DFT results

HSE06 hybrid DFT run on β-Ga2O3, Hf_{Ga}-C_{O} complex (remark: C_O–Hf_Ga(+5) may not be converged; the host may rearrange around C_O–Hf_Ga(+5)) finished: metastable charge-state transition level (5+/4+) referenced to the VBM = 1.87 eV, metastable charge-state transition level (5+/4+) under the CBM = 2.31 eV
r2SCAN+U run on NaPbFeO4 [Pmc2_1, no. 26] finished: n(O 2p) per atom summed over filled states = 5.0, O 2p-band center vs. VBM (occupied states) = -2.42 eV
r2SCAN meta-GGA run on CaSc2In9 [P4/mmm] finished: n(Sc 3d) per atom summed over filled states = 2.0, occupied Sc 3d band center relative to the Fermi level = -1.72 eV, n(In 5s) per atom summed over filled states = 1.2, occupied In 5s band center relative to the Fermi level = -5.46 eV, n(In 5p) per atom summed over filled states = 2.1, occupied In 5p band center relative to the Fermi level = -3.26 eV
r2SCAN+rVV10 run on ordered MnSe1.5S0.5 [Pm, no. 6] finished: site-projected magnetic moment of S = -0.10 Bohr magnetons
r2SCAN meta-GGA run on AgAu4Al [Cmmm, no. 65] finished: electric field gradient (EFG) V_zz at silver nuclei = -1.56 ×10²¹ V/m², Ag quadrupolar asymmetry parameter η_Q = 0.00, electric field gradient (EFG) V_zz at aluminum nuclei = 0.80 ×10²¹ V/m², Al quadrupolar asymmetry parameter η_Q = 0.09, Al quadrupolar coupling magnitude = 2.84 MHz, highest NQR transition frequency for Al = 0.850 MHz
r2SCAN meta-GGA run on B19 VPt [Pmma], (101) surface, ending in V over Pt finished: E_vac − E_F = 3.8 eV
r2SCAN+rVV10 run on ordered Ca3Sb1.5As0.5 [P2_1/c, no. 14] finished: electron effective mass along [010] = 0.90 mₑ, effective electron mass at 4° to the a direction = 0.99 mₑ, effective electron mass at 4° to the ab-plane normal = 1.0 mₑ
r2SCAN meta-GGA run on Ca6Zn2Sn [Immm, no. 71] finished: calculated E_g (with SOC) = 0.00 eV
r2SCAN meta-GGA run on WCr3 [Cmcm, no. 63] finished: shortest Cr–Cr distance = 2.56 Å, closest W–Cr contact distance = 2.57 Å
r2SCAN meta-GGA run on Ba8PdAs2 [C2/m, no. 12] finished: ħω_p = 1.32 eV, Fermi velocity v_F (rms) = 2.15 ×10⁵ m/s, electrical resistivity times electron MFP = 65.1 ×10⁻¹⁶ Ω m², ω_p,min = 0.94 eV, maximum plasma frequency = 1.57 eV, electrical resistivity times electron mean free path (ρ·λ) for transport along the best axis = 49.1 ×10⁻¹⁶ Ω m²
HSE06 hybrid DFT run on Al2SiSe [I-42d, no. 122] finished: calculated smallest direct gap = 1.97 eV, calculated E_g (with SOC) = 1.77 eV
r2SCAN meta-GGA run on SrW4Ge [Amm2, no. 38] finished: ρ = 12.12 g/cc, formation energy ΔE_cp relative to the most competing phases = 68 meV per atom, atomisation energy per atom = 6.43 eV/atom, D(E_F) = 0.44 per eV per atom